DFT results

Q: What does r2SCAN meta-GGA give for NiKO$_2$ (P4$_1$2$_1$2)?
A: The ρ is 3.56 g cm⁻³ and the cohesive energy (E$_{coh}$) is 4.05 eV/atom.

Q: What does r2SCAN meta-GGA give for LuPrO$_3$ perovskite?
A: The ρ is 8.37 g cm⁻³ and the ΔE vs. competing phases is -2 meV per atom.

Q: What does r2SCAN meta-GGA give for BiSn$_2$Ca$_2$Na (P4/mmm)?
A: The ρ is 5.36 g cm⁻³, the cohesive energy (E$_{coh}$) is 2.87 eV/atom and the DOS at E$_F$ is 0.375 per eV per atom.

Task: estimate the r2SCAN+U result for TaMnF$_7$ (Imma).
Answer: ρ 3.93 g cm⁻³

Q: What does r2SCAN meta-GGA give for Re$_4$EuB$_4$ (P4$_2$/n)?
A: The ρ is 13.38 g cm⁻³, the cohesive energy (E$_{coh}$) is 6.68 eV/atom and the DOS at E$_F$ is 0.60 per eV per atom.

Q: What does r2SCAN meta-GGA give for silver copper sulfide (Pnma)?
A: The ρ is 7.21 g cm⁻³, the ΔE vs. competing phases is 83 meV per atom, the cohesive energy (E$_{coh}$) is 3.35 eV/atom and the DOS at E$_F$ is 0.02 per eV per atom.
As measured, AgCuS (stromeyerite, Cmcm) has a density of 6.33 g/cm³ (calculated from X-ray cell).

Task: estimate the r2SCAN+rVV10 result for niobium pentoxide (Pmmn) (NM calculation).
Answer: ρ 4.53 g cm⁻³ and cohesive energy (E$_{coh}$) 6.87 eV/atom
Experiment gives Nb2O5 (phase not stated) a density of 4.47 g/cm³ (theoretical (fully dense)) and a cohesive energy of 6.85 eV per atom (atomization enthalpy at 298 K, from measured heats, thermochemical cycle).

Q: What does r2SCAN meta-GGA give for CuY$_4$S$_3$ (I4/mmm)?
A: The ρ is 4.94 g cm⁻³, the ΔE vs. competing phases is 36 meV per atom and the DOS at E$_F$ is 0.65 per eV per atom.

Q: What does r2SCAN+U give for CrGdSrO$_4$ (C2/m)?
A: The ρ is 6.68 g cm⁻³ and the ΔE vs. competing phases is 5 meV per atom.

Q: What does r2SCAN meta-GGA give for ZnB2O4 (Pc)?
A: The ρ is 4.28 g cm⁻³ and the cohesive energy (E$_{coh}$) is 5.91 eV/atom.
As measured, ZnB2O4 (phase not stated) has a density of 4.2 g/cm³ (single crystal).

Task: estimate the r2SCAN meta-GGA result for Tl$_3$Pd$_2$Y$_{12}$ (I4/mmm).
Answer: ρ 6.43 g cm⁻³, ΔE vs. competing phases 44 meV per atom, cohesive energy (E$_{coh}$) 4.17 eV/atom and DOS at E$_F$ 0.87 per eV per atom

Task: estimate the r2SCAN meta-GGA result for SrCu$_2$CdC$_4$N$_4$ (Pm).
Answer: ρ 3.38 g cm⁻³, cohesive energy (E$_{coh}$) 5.04 eV/atom and DOS at E$_F$ 0.134 per eV per atom

Task: estimate the DFT (PBEsol) result for W$_2$HfB$_4$ (Immm).
Answer: ρ 14.00 g cm⁻³ and DOS at E$_F$ 0.30 per eV per atom

Q: What does r2SCAN+rVV10 give for BP$_2$ (Cmc2$_1$)?
A: The ρ is 2.79 g cm⁻³, the ΔE vs. competing phases is 40 meV per atom and the cohesive energy (E$_{coh}$) is 4.75 eV/atom.

Q: What does r2SCAN meta-GGA give for CuNiLi$_2$H$_6$ (Fm$\bar{3}$m)?
A: The ρ is 3.34 g cm⁻³, the cohesive energy (E$_{coh}$) is 2.78 eV/atom and the DOS at E$_F$ is 0.14 per eV per atom.

Q: What does r2SCAN+rVV10 give for beta-lead(II) oxide?
A: The ρ is 9.64 g cm⁻³, the ΔE vs. competing phases is -193 meV per atom and the cohesive energy (E$_{coh}$) is 4.24 eV/atom.
As measured, PbO (Pbcm) has a density of 9.64 g/cm³ (yellow, orthorhombic (massicot), 303 K, X-ray) and a cohesive energy of 3.4134 eV per atom (yellow, 0 K).